{"formula": "FePdPt₂", "sg": "P4/mmm, No. 123", "xc": "PET-OMat-S (machine-learned potential)", "remark": "not the ground state", "unit cell volume (Z = 1) [Å³]": 59.20, "volume per atom [Å³]": 14.80}
{"formula": "LiNbO3-type MgO₃Si", "xc": "DFT (r2SCAN)", "unit cell volume (hexagonal axes) [Å³]": 250.8, "number of atoms in the cell": 30, "volume per atom [Å³]": 8.360}
{"formula": "RbNbSe3", "sg": "Cmc21", "xc": "r2SCAN+rVV10", "unit cell volume [Å³]": 566.6, "number of atoms in the cell": 20}
{"formula": "MoNbSSe₃", "sg": "P3m1, No. 156", "xc": "GFN1-xTB (tight binding)", "unit cell volume (Z = 1) [Å³]": 109.4}
{"formula": "Ca4MgTe3S2", "sg": "Imm2", "xc": "DFT (r2SCAN)", "unit cell volume [Å³]": 553.3, "number of atoms in the cell": 20}
{"formula": "CdCl₂", "sg": "R3̄m, No. 166", "xc": "PBEsol+D3(BJ)", "unit cell volume (hexagonal axes, 9 atoms) [Å³]": 208.5, "volume per atom [Å³]": 23.17}
{"formula": "Bi₄Sn", "sg": "I4/mmm, No. 139", "xc": "DFT-PBE", "unit cell volume [Å³]": 312.8, "number of formula units Z": 2}
{"formula": "HfO₁₀Sc₄Zr", "sg": "Amm2, No. 38", "xc": "DFT-PBE", "unit cell volume [Å³]": 439.4, "number of formula units Z": 2}
{"formula": "Al₃InSb₄", "sg": "Pmn2₁, No. 31", "xc": "r2SCAN+rVV10", "unit cell volume [Å³]": 486.4, "number of formula units Z": 2}
{"formula": "Zr4ZnGa", "sg": "I422", "xc": "DFT (r2SCAN)", "unit cell volume [Å³]": 241.6, "number of atoms in the cell": 12}
{"formula": "YbFe2O4", "sg": "R-3m", "xc": "revPBE+D3", "remark": "D3 may have made this false", "unit cell volume (hexagonal axes, 21 atoms) [Å³]": 259.1}
{"formula": "Al₂NP", "sg": "Pmc2₁, No. 26", "xc": "DFT (r2SCAN)", "unit cell volume (8 atoms) [Å³]": 118.0}
{"formula": "SrCu5Te6", "sg": "C2/m", "xc": "DFT (r2SCAN)", "unit cell volume (24 atoms) [Å³]": 609.2}
{"formula": "AlCoV₈", "sg": "P4/mmm, No. 123", "xc": "DFT (r2SCAN)", "unit cell volume [Å³]": 134.4, "number of atoms in the cell": 10}
{"formula": "Co2P2O7", "sg": "C2/m", "xc": "r2SCANh", "unit cell volume (22 atoms) [Å³]": 236.3}
{"formula": "Al₂Cu₂STe₃", "sg": "C2, No. 5", "xc": "PET-MAD-S 1.6 (machine-learned potential)", "unit cell volume [Å³]": 397.3, "number of formula units Z": 2}